At the r2SCAN+U level, Ta3Cu4AgO12 [P-1] shows a cell volume V of 434.0 Å³, a number of atoms in the cell of 40 and a volume per atom of 10.85 Å³.

At the DFT (PBE) level, SnSiGeC [R3m] shows a cell volume V (hexagonal axes) of 228.2 Å³ and a number of formula units Z of 3.

According to r2SCAN+rVV10, IrOF4 [C2221] has a cell volume V of 303.4 Å³ and a number of formula units Z of 4.

According to LAK, Mg6AlSn [P4/mmm] has a cell volume V (8 atoms) of 171.5 Å³.

At the rev-vdW-DF2 level, ZnSrSi3 [I4mm] shows a cell volume V of 194.0 Å³, a number of atoms in the cell of 10 and a volume per atom of 19.40 Å³.

According to RPBE, Ti4CN3 [Pm-3m] has a cell volume V (8 atoms) of 78.90 Å³ and a volume per atom of 9.862 Å³.

According to DFT-LDA, Al2CuAg [Pmmm] has a cell volume V of 56.92 Å³ and a number of atoms in the cell of 4.

At the HSE06 hybrid DFT level, BiBa2Rb2Sb [P-4m2] shows a cell volume V (Z = 2) of 605.7 Å³ and a volume per atom of 50.48 Å³.

According to DFT (PBEsol), NaN3 [C2/m] has a cell volume V (8 atoms) of 116.7 Å³ and a volume per atom of 14.59 Å³.

At the r2SCAN meta-GGA level, InAuCo [Imma] shows a cell volume V of 217.0 Å³, a number of formula units Z of 4 and a volume per atom of 18.09 Å³.

At the r2SCAN+rVV10 level, Hf6CBr12 [R-3] shows a cell volume V (hexagonal axes, Z = 3) of 1454 Å³.

At the GFN1-xTB (tight binding) level, ZrSi5N8 [I-4] shows a cell volume V (28 atoms) of 308.7 Å³.

At the DFT (PBEsol) level, Ni2PtCo3 [I41/amd] shows a cell volume V of 270.8 Å³ and a number of formula units Z of 4.

At the PET-OMat-S (machine-learned potential) level, Ca8Te3SeH8 [C2/m] shows a cell volume V (Z = 2) of 742.0 Å³.

According to DFT (PBEsol), Zn2MnPbBaAs2O2 [I4mm] has a cell volume V of 322.3 Å³ and a number of atoms in the cell of 18.

According to PET-OMat-S (machine-learned potential), HgZnS2 [Cm] has a cell volume V of 559.7 Å³ and a number of formula units Z of 6.